Computed values

NbIrCuAl (space group P-43m)
functional: PBEsol
volume of the unit cell (Z = 4): 235.0 Å³

Al3 Ga1 N4 (space group P-43m, #215)
functional: PBEsol
volume of the unit cell: 85.58 Å³
number of atoms in the cell: 8